First-principles data

## CuAgRb2Te2 in P-6m2
HSE06 results
unit cell volume: 200.6 Å³
number of formula units Z: 1

## Ga4GeBi2Se in I-42m
HSE06 results
cell volume V: 447.3 Å³
number of formula units Z: 2

## Ru3Ir in Imm2
PET-OMAD-S (machine-learned potential) results
unit-cell volume (8 atoms): 107.8 Å³
volume per atom: 13.48 Å³

## SnTh2N2 in I4/mmm
r2SCAN+rVV10 results
volume of the conventional unit cell (Z = 2): 229.7 Å³

## scheelite-type MoBaO4
PET-OMat-S (machine-learned potential) results
unit cell volume (Z = 4): 418.1 Å³

## SrSi2 in P6_3/mmc
r2SCAN results
unit cell volume: 139.4 Å³
number of formula units Z: 2

## CuCd(OH)4 in Pm
r2SCAN+D4 results
conventional cell volume (Z = 1): 92.00 Å³

## Si
PBEsol+SOC results
unit cell volume (8 atoms): 160.6 Å³

## CdMgTe2 in R3m
r2SCAN results
unit cell volume (hexagonal axes): 414.1 Å³
number of formula units Z: 3
volume per atom: 34.51 Å³

## SrMgH4 in Cmc21
PBE results
cell volume V (24 atoms): 301.4 Å³

## tetragonal Ti3Bi4O12
HSE06 results
volume of the unit cell: 472.3 Å³
number of formula units Z: 2

## Bi3Rh4Ti4As in P-43m
LDA results
unit cell volume: 223.2 Å³
number of atoms in the cell: 12

## AlLaO3 in P-1
r2SCAN results
volume of the conventional unit cell (Z = 6): 417.9 Å³

## Ga2STe2 in Imm2
LDA results
unit cell volume (Z = 2): 267.7 Å³

## MgCdZn2O4 in R3m
PET-MAD-S 1.6 (machine-learned potential) results
conventional cell volume (hexagonal axes, 24 atoms): 307.2 Å³

## K3Pu2ZrTe6 in C2/m
r2SCAN+rVV10 results
unit cell volume (24 atoms): 839.5 Å³
volume per atom: 34.98 Å³

## Cd3BeTe2Se2 in Cmm2
LDA results
cell volume: 425.6 Å³
number of formula units Z: 2

## Co2Mn2C in P4/mmm
r2SCAN results
unit cell volume: 56.25 Å³
number of formula units Z: 1
volume per atom: 11.25 Å³

## MoVTi2C4 in R-3m
r2SCAN results
volume of the conventional unit cell (hexagonal axes, 24 atoms): 235.9 Å³

## BiSi2TaO8 in I-4m2
PBE results
unit cell volume: 283.5 Å³
number of formula units Z: 2
volume per atom: 11.81 Å³

## K4Si23 in Pm-3n
r2SCAN results
unit-cell volume (54 atoms): 1088 Å³

## CoRhCaP2 in I-4m2
PET-OMat-S (machine-learned potential) results
conventional cell volume (Z = 2): 150.7 Å³
volume per atom: 15.07 Å³

## TaW3N4 in Pm
r2SCAN results
unit-cell volume: 96.20 Å³
number of atoms in the cell: 8
volume per atom: 12.03 Å³

## K2AsOF5 in I4mm
MS-PBEl results
conventional cell volume: 310.5 Å³
number of formula units Z: 2